## La4Mn3CoSi4 in Pmm2, #25
PBEsol results
unit-cell volume: 233.8 Å³
number of atoms in the cell: 12

## NbPdGa in P-6m2
PET-OMat-S (machine-learned potential) results
unit-cell volume: 48.24 Å³
number of formula units Z: 1
volume per atom: 16.08 Å³